DFT results

Within DFT (LDA), CdSnSbBi (Pmm2) (remark: doubtful: it relaxed to a cell whose proportions differ from the given one's by over 8%) is found to have a volume of the conventional unit cell of 109.0 Å³, a number of atoms in the cell of 4 and a volume per atom of 27.26 Å³. Within hybrid DFT (HSE06), Ca2PtAuN (P4/mmm, no. 123) is found to have a conventional cell volume (Z = 1) of 96.99 Å³ and a volume per atom of 19.40 Å³. Mg2YPt2 (I4/mmm, no. 139) was studied in AM05, where its volume of the unit cell (Z = 2) equals 195.2 Å³ and its volume per atom equals 19.52 Å³. Within r2SCAN+rVV10, Hg(NO3)2 (Ccce, no. 68) is found to have a cell volume V (36 atoms) of 386.3 Å³ and a volume per atom of 10.73 Å³. Within r2SCAN+D3(BJ), Mo3Re2S7Te3 (Cm, no. 8) is found to have a unit-cell volume of 606.1 Å³ and a number of formula units Z of 2. Within DFT (r2SCAN), K3Ba2RuO6 (C2/m) is found to have a unit cell volume (24 atoms) of 423.1 Å³. Within MACE-MPA-0 (machine-learned potential), InGaTe3 (P63/mmc, no. 194) is found to have a cell volume V (10 atoms) of 327.2 Å³. Within DFT (PBEsol), PbHgSe2 (P3m1, no. 156) is found to have a unit cell volume (Z = 1) of 116.7 Å³ and a volume per atom of 29.18 Å³.